| formula | space group | system | theory | remark | result | experimental value |
|---|---|---|---|---|---|---|
| TiMoN2 | P-6m2 | - | DFT (PBEsol) | - | volume 9.6 A^3/atom | - |
| SiGe/Si heterostructure containing Al–P pairs (Si strain +1%) | - | - | DFT (PBEsol) | - | barrier layer strain (absolute value) 1.19 % | - |
| Zr4Al2CN | P-3m1 | - | revPBE | - | calculated bandgap energy 0.00 eV | - |
| GdFeO3-type TbVO3 | - | - | r2SCAN+U | - | volumetric mass density 7.55 g/cm3 | - |
| BaIr2 | Fd-3m | - | r2SCAN+rVV10 | - | magnetization M 0.17 Bohr magnetons per atom | - |
| CoTi3 | P4/mmm | - | EAM (force field) | - | volume 16.0 A^3/atom | - |
| β-Li3N | P63/mmc | +3% uniaxial strain along [1-100] | HSE06@PBE | - | calculated lowest direct band-gap energy E_dir 3.302 eV | - |
| FeAlF5 | Immm | - | r2SCAN+U | - | volumetric mass density 3.57 g/cm3; E_compound − E_competing phases 15 meV atom⁻¹ | - |
| KTlTe2 | P6_3/mmc | - | HSE06 hybrid DFT | - | calculated direct band gap 1.39 eV | - |
| alpha-V2O5 | Pmmn | 2D slab, 1-layer | MACE-MPA-0+D3(BJ) (machine-learned potential) | - | energy of cleavage 0.37 J m-2 | - |
| Tl2Cd3Se4 | C2/c | - | r2SCAN+rVV10 | - | magnetization M 0.00 Bohr magnetons per atom | - |
| Pr2ScPt2 | Immm | - | r2SCAN meta-GGA | - | volume 24.6 A^3/atom | - |
| Si15N19 | C2/m | - | r2SCAN meta-GGA | - | volume 10.9 A^3/atom | - |
| Cr2Ru2C | P-3m1 | - | DFT (PBE) | - | volumetric mass density 9.30 g/cm3; E_compound − E_competing phases 38 meV atom⁻¹; cohesion energy 5.95 eV/atom; electronic DOS g(E_F) 0.81 per eV per atom | - |
| Pd2AgAuH2 | Cmmm | - | PBEsol with the coupling to phonons | - | linear specific heat coefficient 3.89 mJ/(mol K²) | - |
| Sr2GaSbO6 | C2/m | - | r2SCAN meta-GGA | - | volumetric mass density 6.30 g/cm3; cohesion energy 5.07 eV/atom | Sr2GaSbO6 (tetragonal, I4/m): density 6.22 g/cm³ |
| Ta3CoTe | P4/nmm | - | r2SCAN+rVV10 | - | volumetric mass density 12.93 g/cm3; E_compound − E_competing phases 202 meV atom⁻¹; cohesion energy 6.57 eV/atom; electronic DOS g(E_F) 0.65 per eV per atom | - |
| CdAs2O6 | P-31m | uniaxial [0001] strain of +1.5% | PET-OMAD-S (machine-learned potential) | - | strain-induced change in total energy 1.037 meV atom⁻¹; uniaxial stress (tension positive) 1.956 GPa | - |
| GdPdHg | P-62m | - | DFT (PBE) | - | magnetization M 0.00 Bohr magnetons per atom | - |
| ScCu2 | I4/mmm | - | PW91 | - | average DOS within approximately ±0.2 eV of the Fermi level 0.378 states/eV per atom; ⟨v_F⟩ 5.081 10⁵ m/s | - |
| auricupride (AuCu3) | - | pressure: 4 GPa | DFT (PBEsol) | - | lattice constant a 3.683 Å; volumetric mass density 12.88 g/cm3; nearest-neighbor distance averaged over all atoms 2.605 Å; shortest Cu–neighbor distance in the first coordination shell 2.605 Å; distance from Cu to its farthest first-shell neighbor 2.605 Å; volumetric change -2.037 % | AuCu3 (AuCu3 I type (L1_2), Pm-3m) at ambient pressure: a = 3.749 Å |
| Mg4MnO5 | C2/m | double counting: following, kelvin: 600 | PBEsol+DMFT at 600 K | - | proportion of states on the magnetic ions at the poorer edge of the DMFT band gap, defined as 0 if the gap is absent or set by a broad band 0.0 %; DMFT lasting moment m averaged over the Mn sites 4.8 μB | - |
| Ca2PtAu | P4/mmm | - | r2SCAN meta-GGA | - | volume 22.2 A^3/atom | - |
| SbTeBr | Pnma | - | r2SCAN+D4 | - | ν (strongest Raman line) 51 cm^-1; Raman efficiency of the most intense line above 50 cm⁻¹ 13560.1 10⁻⁹ per cm and steradian; Raman efficiency summed over all non-longitudinal modes above 50 cm⁻¹ 55074.0 10⁻⁹ per cm and steradian; area fraction of the most intense Raman band among all bands above 50 cm⁻¹ (excluding longitudinal modes) 25 %; maximum phonon frequency ω_max at the Gamma point (no NAC) 180 cm^-1 | - |
| CaAl2C2 | P-3m1 | - | r2SCAN meta-GGA | - | volumetric mass density 3.02 g/cm3; cohesion energy 5.26 eV/atom | - |
| InThTe | P4/nmm | - | r2SCAN meta-GGA | - | volumetric mass density 8.81 g/cm3; E_compound − E_competing phases 23 meV atom⁻¹; cohesion energy 4.50 eV/atom; electronic DOS g(E_F) 0.50 per eV per atom | - |
| Ni2Si | Fm-3m | - | DFT-LDA | - | average DOS within approximately ±0.2 eV of the Fermi level 0.674 states/eV per atom; ⟨v_F⟩ 4.545 10⁵ m/s | - |
| NbO | Pm-3m | - | linear response in PBEsol | - | electron-phonon mass enhancement parameter λ 0.47 | - |
| Li2PdF5 | P-1 | - | r2SCAN meta-GGA | - | volumetric mass density 3.89 g/cm3; E_compound − E_competing phases 31 meV atom⁻¹; cohesion energy 3.77 eV/atom | - |
| TaMo2 | I4/mmm | - | DFT (PBEsol) | - | heat of formation -0.17 eV/atom | - |
| LiBeB3N4 | Pm | - | r2SCANh | - | calculated direct band gap 5.16 eV; volumetric mass density 1.97 g/cm3; E_compound − E_competing phases 30 meV atom⁻¹ | - |
| TiTaAl2 | I4/mmm | - | PET-OMAD-S (machine-learned potential) | without LO-TO splitting | highest optical phonon frequency at Γ 317 cm^-1 | - |